Computed values

* Y₂SnI₂ (R-3m, no. 166): r²SCAN+rVV10 me* in the ab plane 0.24 m_e
* Cr2O5 (P-1): r²SCAN+U+rVV10 electron effective mass at 11° from [101] 4.2 m_e, effective mass of electrons at an angle of 25° to the normal of the (100) plane 5.8 m_e, electron effective mass at 5° from the normal to the ac plane 13 m_e
* CHCuN₇ (P2₁2₁2₁, no. 19): r²SCAN+rVV10 electron effective mass along b 2.7 m_e, electron mass parallel to the a-axis 19 m_e
* AgZnPO4 (P21/c): r2SCAN meta-GGA me* (⊥ ab) 0.44 m_e, electron mass parallel to the a-axis 0.49 m_e, electron effective mass along b 0.55 m_e
* Ag₂InGaTe₂Se₂ (C2, no. 5): r²SCAN+rVV10 electron effective mass along b 0.085 m_e, effective electron mass at 2° to the c direction 0.085 m_e, effective mass of electrons at an angle of 2° to the normal of the (100) plane 0.10 m_e
* Ba5Al2As6 (Pbam): r²SCAN+rVV10 electron effective mass along [001] 0.26 m_e, electron effective mass along b 0.38 m_e, electron mass parallel to the a-axis 1.3 m_e
* MgTc₂O₈ (P-3m1, no. 164): r²SCAN+rVV10 me* in the ab plane 4.5 m_e, electron effective mass along [001] 3.8 m_e
* C3H3F3NNaO3S (Pnma): r²SCAN+rVV10 electron effective mass along [001] 3.3 m_e, electron effective mass along b 5.7 m_e, electron mass parallel to the a-axis 6.7 m_e